Calculations on LiCa$_3$GdPd$_{11}$O$_{16}$ (Cm, No. 8) with r²SCAN (remark: the magnetic order is undecided) yield a net magnetic moment of 6.99 μB per formula unit.
Calculations on the cerium gold zinc silicide Ce$_2$AuZnSi$_2$ (P-6m2, No. 187) with r²SCAN (remark: doubtful: the cell isn't fully relaxed; another spin order may be lower) yield a magnetic moment of 2.91 μB per formula unit.
Calculations on CsVP$_2$S$_7$ (C2, No. 5) with HSE06 (remark: other calculations of this phase find no net moment) yield a magnetic moment of 2.00 μB/formula unit.
Calculations on PaHSI (R3m) with r2SCAN+rVV10 yield a net moment of 1.0 μB/formula unit.
Calculations on intermetallic SrSc$_4$Pt$_5$ (R-3m, No. 166) with r2SCAN+rVV10 yield a magnetic moment of 0.00 μB/formula unit.
With r2SCAN+rVV10, we obtain for Cu3AlAs2 (P31m) a net magnetic moment of 0.00 μB per formula unit.
Calculations on Ca$_2$H$_2$S$_3$ (R-3m, No. 166) with PBEsol yield a net moment of 0.00 μB/formula unit.
With LDA, we obtain for the lanthanum manganese arsenide LaMnAs (P4/nmm, No. 129) (remark: another spin order may be lower) a total magnetic moment of 1.05 μB per formula unit.
Calculations on MnCu2Ga (P4/mmm) with rSCAN (remark: not the ground state) yield a magnetic moment of 3.69 μB/formula unit.
With HSE06, we obtain for PrNiSi (P4/nmm) (remark: another spin order may be lower) a magnetic moment of 2.55 μB per formula unit.
With r2SCAN+U+rVV10, we obtain for TiW2O7 (P-1) a net moment of 0.00 μB/formula unit.
With r²SCAN, we obtain for anticotunnite Mg$_2$Si a net magnetic moment of 0.00 μB per formula unit.